[DFT-r2SCAN] Co6Al (space group #148): density of states within about 0.2 eV of the Fermi level = 0.970 states/eV per atom, spin polarisation near the Fermi level = -69.64 %, largest spin moment on one atom = 1.903 μB
[DFT-r2SCAN] FePd2Au (space group P4/mmm) (remark: metallic, and in good metals electrons carry most of the heat): bulk over shear modulus = 2.66, longitudinal sound speed = 4.54 km/s, transverse sound speed = 2.27 km/s, mean sound speed = 2.55 km/s, Debye temperature = 308 K, minimum lattice thermal conductivity = 0.83 W/(m K)
[r2SCAN+rVV10] amorphous Hf-O-N (N/(N+O) = 0.35) (remark: a learned potential made the glass): density = 10.0 g/cm³
[r2SCAN+rVV10] Rb2MnP2S6 (space group #14): highest phonon frequency = 638 cm-1, highest longitudinal phonon frequency at gamma = 636 cm-1, mean phonon frequency = 224 cm-1, Debye temperature of the mean phonon frequency = 429 K, widest phonon gap = 101 cm-1, zero point energy = 41.6 meV/atom
[DFT-r2SCAN] famatinite Cu3SbS4 (space group #121): formation energy = -0.32 eV/atom; vs measured: formation enthalpy = -200 kJ/mol (298 K, EMF)
[phonons at Γ and the response to a field (r2SCAN)] ScSeS (space group #2): static permittivity, as AMSET was given it = 19.4, polar phonon's effective energy = 35 meV
[DFT-r2SCAN] stannite Cu2ZnSiS4 (space group I-42m), at 600 K: median free path (heat carriers) = 76 nm, median speed (heat carriers) = 2.9 km/s, median lifetime (heat carriers) = 20 ps
[DFT-r2SCAN] Zr2ZnGa9 (space group #123): field gradient Vzz (Zn) = 1.54 ×10²¹ V/m², field gradient's asymmetry (Zn) = 0.00, quadrupole coupling size (Zn) = 4.56 MHz, highest NQR line (Zn) = 1.37 MHz
[DFT-r2SCAN] Pb2(SeO4)F2 (space group #15): vibrational free energy (50 K) = 52 meV/atom, vibrational free energy (100 K) = 47 meV/atom, vibrational free energy (200 K) = 29 meV/atom, vibrational free energy (298 K) = 2 meV/atom, vibrational free energy (600 K) = -119 meV/atom, vibrational free energy (1000 K) = -335 meV/atom
[r2SCAN+rVV10] F-43m SiGe(110) on F-43m GaP(110) (remark: not checked against measurements): valence offset (film less substrate) = 0.83 eV
[a learned potential, harmonic, on a structure that the potential relaxed and DFT didn't] ordered K0.5Na0.5LiBeF4 (space group #11), element: Li: lowest optical phonon at Γ (negative if imaginary) by a learned potential = -173 cm⁻¹, highest phonon at Γ without the LO shift by a learned potential = 917 cm⁻¹, lowest phonon among the waves that double the cell (negative if imaginary) by a learned potential = -173 cm⁻¹, most imaginary phonon (negative, or 0 if there is none) by a learned potential = -173 cm⁻¹, top of the phonon spectrum by a learned potential = 991 cm⁻¹
[HSE06+SOC] YF3 (space group P63/m), holes: Seebeck coefficient at 900 K (doping 1e+18 per cm³) = 881 μV/K, Seebeck coefficient at 900 K (doping 1e+19 per cm³) = 683 μV/K, Seebeck coefficient at 900 K (doping 1e+20 per cm³) = 485 μV/K, Seebeck coefficient at 900 K (doping 1e+21 per cm³) = 291 μV/K
[r2SCAN+U] ZnCoPu2O8 (space group #65): distance to the next valence band of its spin = 0.13 eV
[DFT-r2SCAN] Ca2Rh2Zn (space group C2/c): mean Bader charge (Ca) = 1.32 e, mean Bader charge (Rh) = -1.27 e, mean Bader charge (Zn) = -0.10 e
[DFT-r2SCAN] Y2Pt2Al3 (space group #12): plasma frequency = 3.93 eV, rms Fermi velocity = 4.70 ×10⁵ m/s, resistivity times mean free path = 17.3 ×10⁻¹⁶ Ω m², lowest plasma frequency = 3.06 eV, highest plasma frequency = 4.85 eV, resistivity times mean free path along best axis = 12.7 ×10⁻¹⁶ Ω m²
[DFT-r2SCAN] Pa6PS5 (space group C2/m): formation energy = -1.70 eV/atom